Simulation summary

Task: estimate the DFT-r2SCAN result for orthorhombic BeMgH4 (Cmcm).
Answer: average H2 desorption energy for complete release 0.54 eV per molecule and total releasable H2 content by weight 10.80 %